PBEsol run on orthorhombic Co-Pt-Cu-Al compound Co2PtCu2Al3 (Pmm2) finished: volume of the unit cell = 97.54 Å³, number of formula units Z = 1, volume per atom = 12.19 Å³
r²SCAN run on hexagonal cesium niobium oxide (CsNb3O6) (P63/mcm) finished: unit cell volume = 344.6 Å³, number of formula units Z = 2, volume per atom = 17.23 Å³
PBEsol run on L12 Zr3Al finished: cell volume V = 81.18 Å³, number of formula units Z = 1, volume per atom = 20.29 Å³
HSE06 run on Ba2ZrTiN4 (P4mm) finished: conventional cell volume = 135.6 Å³, number of formula units Z = 1
GAM run on tetragonal In4Sb3Se (I-42m) finished: volume of the unit cell = 617.8 Å³, number of atoms in the cell = 16, volume per atom = 38.61 Å³
Stillinger-Weber (force field) run on trigonal cadmium selenide (CdSe) (P3121) (remark: doubtful) finished: unit-cell volume (Z = 3) = 160.0 Å³
BEEF-vdW run on tetragonal Cs2SnF2I4 (I4/mmm) finished: unit cell volume (18 atoms) = 786.1 Å³
r²SCAN+SOC run on orthorhombic technetium platinum oxide (TcPt3O6) (Cmmm) finished: volume of the unit cell (Z = 2) = 226.9 Å³
r²SCAN run on rhombohedral MgGeO3 (R3c) finished: unit cell volume (hexagonal axes) = 283.5 Å³, number of atoms in the cell = 30
PBE run on KVF3 (P-1) finished: conventional cell volume (Z = 2) = 171.5 Å³
r²SCAN+U run on triclinic MgMo2O2(PO4)2 (P1) finished: unit cell volume (Z = 1) = 184.8 Å³
PBEsol+D3 run on monoclinic CuSbI4 (P2/m) finished: unit cell volume (6 atoms) = 197.3 Å³
r²SCAN run on zincblende InP finished: unit cell volume = 206.0 Å³, number of atoms in the cell = 8
Stillinger-Weber (force field) run on monoclinic Cd2Hg2STe3 (Cm) finished: unit cell volume = 502.6 Å³, number of formula units Z = 2
r²SCAN+rVV10 run on trigonal lithium copper bismuth antimonide (LiCu2Bi8Sb) (P3m1) finished: conventional cell volume = 354.4 Å³, number of atoms in the cell = 12
PBEsol run on monoclinic scandium yttrium nitride (Sc2YN3) (C2/m) finished: cell volume V = 294.1 Å³, number of formula units Z = 4
HSE06 run on hexagonal Re9C2N (P-62m) finished: unit-cell volume (Z = 1) = 145.5 Å³, volume per atom = 12.13 Å³
PBE run on trigonal titanium molybdenum nitride (TiMoN) (P3m1) finished: cell volume = 37.03 Å³, number of atoms in the cell = 3
r²SCAN run on rhombohedral W-Re compound W3Re (R-3m) finished: conventional cell volume (hexagonal axes, Z = 3) = 185.7 Å³
r²SCAN run on ThAuSi (P-6m2) finished: cell volume = 66.78 Å³, number of formula units Z = 1
r²SCAN run on zincblende SiGe finished: unit cell volume (8 atoms) = 171.3 Å³
PBEsol run on LaAlSe3 (R-3c) finished: volume of the conventional unit cell (hexagonal axes) = 698.4 Å³, number of formula units Z = 6
PBE+D3 run on trigonal magnesium bromide (MgBr2) (P-3m1) finished: unit cell volume (Z = 1) = 79.35 Å³
rev-vdW-DF2 run on tetragonal strontium mercury germanide (SrHg2Ge2) (I4/mmm) finished: unit-cell volume (10 atoms) = 259.0 Å³
MACE-MPA-0+D3(BJ) (machine-learned potential) run on tetragonal barium strontium zirconium oxide (BaSrZr2O6) (P4/mmm) finished: volume of the unit cell (10 atoms) = 148.5 Å³
HSE06 run on monoclinic KSbB2O6 (Cc) finished: volume of the unit cell = 500.8 Å³, number of formula units Z = 4
r²SCAN+rVV10 run on Y5Au2Te2 (Cmce) finished: unit cell volume (Z = 4) = 966.2 Å³
SevenNet-l3i5+D3(BJ) (machine-learned potential) run on tetragonal Ag4SeF2 (I4/mmm) finished: unit cell volume (14 atoms) = 296.9 Å³
LDA run on orthorhombic calcium silver phosphide (CaAg4P2) (Cmmm) finished: volume of the conventional unit cell = 240.1 Å³, number of atoms in the cell = 14
r²SCAN run on orthorhombic InGaSeTe (Fmmm) finished: volume of the conventional unit cell = 920.5 Å³, number of formula units Z = 8
r²SCAN+rVV10 run on trigonal Hf3SnSe7Te (P3m1) finished: cell volume = 315.9 Å³, number of formula units Z = 1, volume per atom = 26.32 Å³
r²SCAN run on LiBiZnF6 (P-31c) finished: unit cell volume (Z = 2) = 231.3 Å³, volume per atom = 12.85 Å³